First-principles data

Compound  Symmetry  System  Method  Occupied surface-state energy relative to the VBM [eV]  Depth of empty surface states below the conduction band minimum [eV]  Mean of the two principal surface stresses (tension positive) [N/m]
cubic YGG  No. 230  (110) slab, outermost layer a half layer of Ga, subsurface O  DFT-r2SCAN  1.19  0.42  0.0